Calculated properties

orthorhombic Ca2HfS4 [Cmmm, No. 65] | DFT-r2SCAN | hole mass (along c) 0.34 m_e | hole mass (along b) 1.4 m_e | hole mass (along a) 1.6 m_e
orthorhombic Ag8Se6Sn [Pmn21, No. 31] | DFT-r2SCAN | hole mass (along c) 1.9 m_e | hole mass (along b) 1.9 m_e | hole mass (along a) 2.4 m_e